Ba2Cr5S10 (P-1) by DFT (r2SCAN) -> g(EF) 0.27 per eV per atom
monoclinic Rb2KPdCl5F (Cm, #8) by DFT (r2SCAN) -> lattice parameter a 9.435 Å, lattice constant b 11.10 Å, unit-cell edge length c 6.756 Å, volumetric mass density 3.113 g/cm3, nearest-neighbor distance averaged over all atoms 2.477 Å, β angle of the conventional unit cell 129.4 °
triclinic C20H16Br2CuN8O8 (P-1, #2) by r2SCAN+rVV10 -> nearest-neighbour bond length d(C–Br) 1.87 Å, nearest-neighbour bond length d(Cu–N) 1.97 Å
hexagonal Nb4AgSnC2 (P-6m2, #187) by DFT (r2SCAN) -> shear modulus G 67.2 GPa, Young's modulus of elasticity 178 GPa, transverse contraction ratio 0.32, volumetric mass density 8.31 g/cm3, K 167 GPa, universal anisotropic index 0.19
tetragonal Ba4Sr4Ca5 (I4/m, #87) by SOGGA (remark: doubtful: it includes the strain energy of another functional's geometry) -> formation energy 0.04 eV atom⁻¹
orthorhombic Mg4La6GaSn (Cmmm, #65), superlattice period 1 + 1 by DFT (r2SCAN) -> average volume per atom 30.4 Å3/atom
monoclinic Cs2HPO4·2H2O (P2_1/c, #14) by DFT (r2SCAN) -> rms displacement of P along the a axis at 298 K 0.133 Å, rms displacement u_rms of P along [010] at T = 298 K 0.126 Å, square root of the c-axis mean-square displacement (MSD) of P at 298 K 0.136 Å, rms displacement of O along the a axis at 298 K 0.166 Å, rms displacement u_rms of O along [010] at T = 298 K 0.165 Å, square root of the c-axis mean-square displacement (MSD) of O at 298 K 0.182 Å
trirutile-type LiFe2F6 by hybrid DFT (HSE06) -> high-frequency dielectric constant 6.99, RI 2.64, refractive index anisotropy (Δn) 2.496, reflectance R (hν < Eg) 0.204, electronic polarizability αe 15.8 Å³ per formula unit
RbLuHgS3 (Cmcm) by r2SCAN+rVV10 shifted to the HSE06 gap -> lowest photon energy with direct absorption coefficient α_dir ≥ 1 μm⁻¹ 3.04 eV, calculated absorption threshold measured from the band-gap energy 0.09 eV, lowest photon energy with direct absorption coefficient α_dir ≥ 10 μm⁻¹ 3.97 eV, direct absorption coefficient at 589 nm 0.00 per μm, ideal solar cell efficiency η (thickness L = 0.5 μm, direct absorption) 4.3 %
tetragonal YbRu2Ge2 (I4/mmm, #139) by DFT (r2SCAN) -> occupation n_4s per Ge atom 1.2, germanium 4s band centre (filled states only, Fermi level at zero) -9.24 eV, occupation n_4p per Ge atom 2.7, germanium 4p band centre (filled states only, Fermi level at zero) -3.46 eV
monoclinic CaYCuTe3 (P2_1/m, #11) by r2SCAN+rVV10 -> √⟨u²⟩ per Cartesian component for Ca at 0 K 0.057 Å, √⟨u²⟩ per Cartesian component for Y at 0 K 0.042 Å, √⟨u²⟩ per Cartesian component for Cu at 0 K 0.057 Å, √⟨u²⟩ per Cartesian component for Te at 0 K 0.040 Å
(20-1) monoclinic HfZr5N5 surface (C2/m, #12) by DFT (r2SCAN) -> surface energy per unit area 1.65 J m-2